Simulation summary

We ran r²SCAN on Zr2ScBa3O9 in P-3m1 and found that its d ln μ/d ln V of the magnetic moment μ is 0.39 and its incompressibility K is 148 GPa. We ran r²SCAN on IrRhNi2Co in P2_1/m and found that its d ln μ/d ln V of the magnetic moment μ is 1.61 and its incompressibility K is 239 GPa. We ran r2SCAN+U on Fe2CaSi4O12 in C2 and found that its d ln μ/d ln V of the magnetic moment μ is 0.06 and its incompressibility K is 118 GPa. We ran r²SCAN on IrMnSrSi2 in I-4m2 and found that its d ln μ/d ln V of the magnetic moment μ is 1.03 and its incompressibility K is 85.0 GPa. We ran r²SCAN on CeMgSn in Pnma and found that its d ln μ/d ln V of the magnetic moment μ is 0.20 and its incompressibility K is 52.6 GPa. We ran r2SCAN+rVV10 on Bi3La5Br in P6_3/mcm and found that its d ln μ/d ln V of the magnetic moment μ is 1.82 and its incompressibility K is 58.8 GPa. We ran r²SCAN on Co2V4N in Fd-3m and found that its d ln μ/d ln V of the magnetic moment μ is 2.37 and its incompressibility K is 239 GPa. When Ti3ScSr4O12 in Im-3m is calculated with r²SCAN, the d ln μ/d ln V of the magnetic moment μ is 0.89 and the incompressibility K is 172 GPa. We ran r²SCAN on Y2Co2SnGeC in Cm and found that its d ln μ/d ln V of the magnetic moment μ is 3.13 and its incompressibility K is 105 GPa. When CuMn4Zr5 in P4/mmm is calculated with r²SCAN, the d ln μ/d ln V of the magnetic moment μ is 0.86 and the incompressibility K is 87.9 GPa. When Al3Fe4Mo in P4/mmm is calculated with r²SCAN, the d ln μ/d ln V of the magnetic moment μ is 1.68 and the incompressibility K is 133 GPa. We ran r²SCAN on Cu2Mn2Ca3As4 in P-3m1 and found that its d ln μ/d ln V of the magnetic moment μ is 0.27 and its incompressibility K is 63.8 GPa.